Calculated properties

- Bi$_3$CuO$_6$(110) surface (P2/m), outermost layer O, subsurface O and BiO, from the bulk band edges: DFT-r2SCAN conduction band minimum below the vacuum level 4.98 eV